Formula, Symmetry, Functional, Result
monoclinic ScVO₂(SeO₃)₂, "P2₁/c, no. 14", r²SCAN, electron density-of-states effective mass 16 m₀; electron effective density of states (Nc) at 300 K 1.6e+21 cm^-3; energy separation to the next conduction band 0.00 eV; effective mass of holes 5.0 m₀; mh* (DOS) 8.3 m₀; effective density of states at the valence band edge at 300 K 6e+20 cm^-3
rhombohedral K₅CuSb₂, "R-3m, no. 166", r2SCAN+rVV10, electron density-of-states effective mass 0.23 m₀; electron effective density of states (Nc) at 300 K 2.7e+18 cm^-3; energy separation to the next conduction band 1.37 eV; effective mass of holes 3.1 m₀; mh* (DOS) 6.5 m₀; effective density of states at the valence band edge at 300 K 4.2e+20 cm^-3
Han purple (BaCuSi₂O₆), "I4₁/acd, no. 142", r²SCAN, electron density-of-states effective mass 29 m₀; electron effective density of states (Nc) at 300 K 3.9e+21 cm^-3; energy separation to the next conduction band of the same spin 0.00 eV; effective mass of holes 44 m₀; mh* (DOS) 25 m₀; effective density of states at the valence band edge at 300 K 3.1e+21 cm^-3
monoclinic Na₃Tm₂BiTe₆, "C2/m, no. 12", r2SCAN+rVV10, electron density-of-states effective mass 1.4 m₀; electron effective density of states (Nc) at 300 K 4.1e+19 cm^-3; energy separation to the next conduction band 0.04 eV; effective mass of holes 1.3 m₀; mh* (DOS) 2.2 m₀; effective density of states at the valence band edge at 300 K 8e+19 cm^-3
rhombohedral MgCdSe₂, "R3m, no. 160", r2SCAN+rVV10, electron density-of-states effective mass 0.16 m₀; electron effective density of states (Nc) at 300 K 1.6e+18 cm^-3; energy separation to the next conduction band 1.90 eV; effective mass of holes 0.83 m₀; mh* (DOS) 2.0 m₀; effective density of states at the valence band edge at 300 K 7.1e+19 cm^-3
cubic Ba₂NiTeO₆, "Fm-3m, no. 225", r2SCAN+U, electron density-of-states effective mass 0.30 m₀; electron effective density of states (Nc) at 300 K 4.1e+18 cm^-3; energy separation to the next conduction band of the same spin 0.84 eV; effective mass of holes 2.3 m₀; mh* (DOS) 6.6 m₀; effective density of states at the valence band edge at 300 K 4.3e+20 cm^-3
orthorhombic SrCa₃Ge₂, "Pmc2₁, no. 26", r²SCAN, electron density-of-states effective mass 0.38 m₀; electron effective density of states (Nc) at 300 K 5.8e+18 cm^-3; energy separation to the next conduction band 0.65 eV; effective mass of holes 0.62 m₀; mh* (DOS) 1.3 m₀; effective density of states at the valence band edge at 300 K 3.6e+19 cm^-3
rhombohedral Rb₂CoPdCl₆, "R-3m, no. 166", r2SCAN+U, electron density-of-states effective mass 0.73 m₀; electron effective density of states (Nc) at 300 K 1.6e+19 cm^-3; energy separation to the next conduction band of the same spin 1.33 eV; energy distance to the bottom of the conduction band of opposite spin 2.00 eV; effective mass of holes 2.2 m₀; mh* (DOS) 4.7 m₀
triclinic Ba₂B₁₀O₁₇, "P-1, no. 2", r²SCAN, electron density-of-states effective mass 0.68 m₀; electron effective density of states (Nc) at 300 K 1.4e+19 cm^-3; energy separation to the next conduction band 0.08 eV; effective mass of holes 7.8 m₀; mh* (DOS) 6.3 m₀; effective density of states at the valence band edge at 300 K 3.9e+20 cm^-3
triclinic C₁₆H₁₈Se₂, "P-1, no. 2", r2SCAN+rVV10, electron density-of-states effective mass 2.6 m₀; electron effective density of states (Nc) at 300 K 1.1e+20 cm^-3; energy separation to the next conduction band 0.53 eV; effective mass of holes 6.9 m₀; mh* (DOS) 6.2 m₀; effective density of states at the valence band edge at 300 K 3.9e+20 cm^-3
rhombohedral Li₃Tl₃MgCl₈, "R-3m, no. 166", r2SCAN+rVV10, electron density-of-states effective mass 0.44 m₀; electron effective density of states (Nc) at 300 K 7.2e+18 cm^-3; energy separation to the next conduction band 1.06 eV; effective mass of holes 0.85 m₀; mh* (DOS) 1.4 m₀; effective density of states at the valence band edge at 300 K 4.3e+19 cm^-3
orthorhombic K₄Au₂BiSb, "Amm2, no. 38", r2SCAN+rVV10, electron density-of-states effective mass 0.44 m₀; electron effective density of states (Nc) at 300 K 7.3e+18 cm^-3; energy separation to the next conduction band 0.34 eV; effective mass of holes 1.6 m₀; mh* (DOS) 1.5 m₀; effective density of states at the valence band edge at 300 K 4.7e+19 cm^-3